LiScSiO4 (Pnma), holes; r²SCAN with spin–orbit coupling; maximum PF/τ at 300 K: 21 ×10¹⁰ W/(m K² s); maximum PF/τ at 600 K: 29 ×10¹⁰ W/(m K² s); maximum PF/τ at 900 K: 31 ×10¹⁰ W/(m K² s)